Calculated properties

Compound & Symmetry & Theory & Result \\
\hline
Zr5Ge3C & P63/mcm & r2SCAN meta-GGA & volume of the conventional unit cell 320.2 Å³; number of atoms in the cell 18 \\
SrSb & P6$_3$/mmc, No. 194 & r2SCAN meta-GGA & unit cell volume 149.4 Å³; number of atoms in the cell 4 \\
V$_3$W$_{13}$SnBi & I4mm, No. 107 & r2SCAN meta-GGA & unit cell volume 609.8 Å³; number of formula units Z 2 \\
Sc2O2Se & I4/mmm & r2SCAN+rVV10 & unit cell volume 147.0 Å³; number of atoms in the cell 10 \\
La$_2$Si$_7$C$_5$N$_4$F$_2$ & Cmc2$_1$, No. 36 & r2SCAN meta-GGA & conventional cell volume (80 atoms) 926.4 Å³ \\
C4H6N2S2Ge & Pmmn & SevenNet-0+D3(BJ) (machine-learned potential) & unit cell volume 361.9 Å³; number of formula units Z 2; volume per atom 12.06 Å³ \\
elpasolite K$_2$NaAlH$_6$ & - & r2SCAN meta-GGA & unit cell volume 520.4 Å³; number of formula units Z 4; volume per atom 13.01 Å³ \\
rhombohedral LaOF & R-3m & HSE06 hybrid DFT & unit cell volume (hexagonal axes) 286.2 Å³; number of formula units Z 6 \\